Ag2CuSO3F4 [P1, No. 1] (start: HSE06) was studied in spin-polarised G0W0@HSE06 (with r2SCAN+U's spin-orbit coupling added), where its G0W0(HSE06) quasiparticle gap including SOC equals 5.42 eV, its CBM spin splitting (G0W0+SOC, HSE06 starting point) equals 0.00 eV and its offset of the lowest unoccupied d level above the conduction band edge from HSE06-based G₀W₀ including spin-orbit coupling equals 0.48 eV. Al3CrO6 [R3, No. 146] (start: HSE06) was studied in spin-polarised G0W0@HSE06 (with r2SCAN+U's spin-orbit coupling added), where its G0W0(HSE06) quasiparticle gap including SOC equals 6.77 eV, its CBM spin splitting (G0W0+SOC, HSE06 starting point) equals 0.07 eV and its offset of the lowest unoccupied d level above the conduction band edge from HSE06-based G₀W₀ including spin-orbit coupling equals 0.00 eV.